Calculated properties

formula, space group, method, remark, result
Mg2ZnO3, "P3m1, trigonal", rigid-ion Morse (force field), -, volume of the conventional unit cell (Z = 2) 143.0 Å³
Ge, "Pm-3n, cubic", OFR2, -, cell volume V 150.6 Å³; number of atoms in the cell 8
AgP3O8, C2/m, DFT (LDA), doubtful: it relaxed to a cell whose proportions differ from the given one's by over 8%, unit cell volume (Z = 2) 257.1 Å³; volume per atom 10.71 Å³
LiAuGa2Te4, "I-4, tetragonal", r²SCAN+rVV10, -, cell volume V 469.1 Å³; number of atoms in the cell 16
aragonite (CaCO3), -, PET-OMat-S (machine-learned potential), -, cell volume V 234.6 Å³; number of formula units Z 4
BaPd2P4, "I4/mmm, tetragonal", DFT-r2SCAN, -, unit cell volume 279.4 Å³; number of atoms in the cell 14
Cu3As2O8, "P-1, triclinic", MACE-MPA-0 (machine-learned potential), not the ground state, conventional cell volume (13 atoms) 170.9 Å³
RuCu3Al3, R3m, DFT-HSE06, -, unit cell volume (hexagonal axes) 287.5 Å³; number of atoms in the cell 21